First-principles data

Compound	Symmetry	Method	Result
Ag3OsBr2Cl6	C2/m	r2SCAN+rVV10	nearest neighbours (Os–Cl) 2.32 Å; nearest neighbours (Ag–Br) 2.63 Å
LiRh2Si2	P4/mbm	DFT (r2SCAN)	nearest neighbours (Rh–Si) 2.45 Å; nearest neighbours (Li–Si) 2.68 Å
Cs2PuSe3	C2/c	r2SCAN+rVV10	nearest neighbours (Pu–Se) 2.63 Å; nearest neighbours (Cs–Se) 3.59 Å
Rb2PbHgCl6	R-3	r2SCAN+rVV10	nearest neighbours (Hg–Cl) 2.66 Å; nearest neighbours (Pb–Cl) 2.83 Å; nearest neighbours (Rb–Cl) 3.27 Å
CsNF6	R-3m	DFT (r2SCAN)	nearest neighbours (N–F) 1.56 Å; nearest neighbours (Cs–F) 3.18 Å
PdAgAuIn	I-4m2	DFT (r2SCAN)	nearest neighbours (Ag–Au) 2.87 Å; nearest neighbours (Pd–Ag) 2.87 Å; nearest neighbours (Pd–In) 2.87 Å
CePdSb	P63/mmc	DFT (r2SCAN)	nearest neighbours (Pd–Sb) 2.66 Å; nearest neighbours (Ce–Pd) 3.35 Å
NiCuAl2	Fm-3m	DFT (r2SCAN)	nearest neighbours (Cu–Al) 2.52 Å; nearest neighbours (Ni–Al) 2.52 Å
Ag6SnTe4	Fmm2	r2SCAN+rVV10	nearest neighbours (Ag–Te) 2.81 Å; nearest neighbours (Sn–Te) 3.04 Å
AgHg3Cl8	P-1	r2SCAN+rVV10	nearest neighbours (Hg–Cl) 2.36 Å; nearest neighbours (Ag–Cl) 2.47 Å
Ce2PuN4	Pbam	DFT (r2SCAN)	nearest neighbours (Ce–N) 2.24 Å; nearest neighbours (Pu–N) 2.26 Å
RbTlFe2Cl8	C2/m	r2SCAN+U+rVV10	nearest neighbours (Fe–Cl) 2.21 Å; nearest neighbours (Tl–Cl) 3.20 Å; nearest neighbours (Rb–Cl) 3.29 Å